Calculated properties

- CuAlCl4 (P-42c), Mg on Cu's site: r2SCAN with HSE06 band edges spectral width of the emission at room temperature (h⁺ capture, initial q = -1) 0.58 eV
- Bi1 P2 Sr4 (I-42d, No. 122): r2SCAN+rVV10 real part ε_1 of the complex permittivity for 633 nm light 6.0, imaginary part of the relative permittivity at 633 nm 0.24
- (11-20) Hg1 S1 Se1 Zn1 surface (R3m, No. 160): the study of adsorption in HSE06 (starting from r2SCAN's structures) hydrogen adsorption energy calculated with the HSE06 hybrid functional 0.83 eV
- Fe4TiSi3 (P4/mmm): PBEsol cell volume per atom 11 A^3/atom